{"formula": "2H-SiC", "sg": "#186", "xc": "non-SCC DFTB (tight binding)", "volume of the conventional unit cell (4 atoms) [Å³]": 42.23}
{"formula": "K4SeCl2", "sg": "I41/amd", "xc": "r2SCAN+rVV10", "volume of the unit cell [Å³]": 939.7, "number of formula units Z": 4}
{"formula": "CsLiWO4", "sg": "I-4", "xc": "PET-MAD-S 1.6 (machine-learned potential)", "cell volume [Å³]": 286.5, "number of formula units Z": 2}
{"formula": "Pb7Bi3O2", "sg": "#139", "xc": "PBEsol", "conventional cell volume [Å³]": 659.5, "number of formula units Z": 2, "volume per atom [Å³]": 27.48}
{"formula": "Mg3InGaO6", "sg": "#160", "xc": "r2SCAN", "unit cell volume (hexagonal axes) [Å³]": 387.1, "number of atoms in the cell": 33}
{"formula": "HgZn2S2Se", "sg": "#44", "xc": "Stillinger-Weber (force field)", "conventional cell volume (12 atoms) [Å³]": 270.1, "volume per atom [Å³]": 22.51}
{"formula": "NiCu", "sg": "#129", "xc": "PBEsol", "volume of the conventional unit cell [Å³]": 43.52, "number of atoms in the cell": 4}
{"formula": "Fe7Sn", "sg": "#229", "xc": "r2SCAN", "volume of the conventional unit cell [Å³]": 204.8, "number of formula units Z": 2, "volume per atom [Å³]": 12.80}
{"formula": "AgNbO3", "sg": "R3c", "xc": "r2SCAN", "unit cell volume (hexagonal axes, Z = 6) [Å³]": 368.1}
{"formula": "Hf4Cr3N7", "sg": "#12", "xc": "PBEsol", "volume of the unit cell [Å³]": 289.1, "number of formula units Z": 2}
{"formula": "α-quartz SiO2", "sg": "P3221", "xc": "PBE", "unit cell volume [Å³]": 117.0, "number of formula units Z": 3}
{"formula": "Ba2OsAlS6", "sg": "#225", "xc": "TPSS", "unit cell volume [Å³]": 863.2, "number of formula units Z": 4, "volume per atom [Å³]": 21.58}